Simulation summary

Sc3Pt4Ge4 in Immm / r2SCAN / electrons per atom (filled shells, Ge 4p): 3.1 / band centre from the Fermi level (filled shells, Ge 4p): -4.02 eV
ScSn₂ on top of ZnSe (001) / r2SCAN / interface energy: -0.48 J/m²